DFT results

| Crystal | Space group | Theory | Critical temperature T$_{c}$ (Coulomb pseudopotential μ* = 0.10, 4f moments excluded) [K] | Critical temperature T$_{c}$ (Coulomb pseudopotential μ* = 0.16, 4f moments excluded) [K] |
|---|---|---|---|---|
| orthorhombic PtDySi | Pnma | r2SCAN meta-GGA | 1.9 | 0.62 |
| cubic TmH$_{2}$ | - | r2SCAN meta-GGA | 0.17 | 0.00 |